DFT results

Hg₂ZnTe₃ (space group No. 44) was studied in PET-OMAD-S (machine-learned potential), where its lowest ω_opt(Γ) (< 0 if imaginary) equals 18.55 cm⁻¹, its average κ_L at room temperature equals 0.985 W m⁻¹ K⁻¹ and its direction-averaged lattice contribution to the thermal conductivity at room temperature with every element isotopically pure equals 0.987 W m⁻¹ K⁻¹.